## orthorhombic MgSiN₂, neutral V_{Mg}, μ_Mg at the Mg-rich limit
r²SCAN results
ΔEf without atomic relaxation: 7.28 eV
net moment change: 2 Bohr magnetons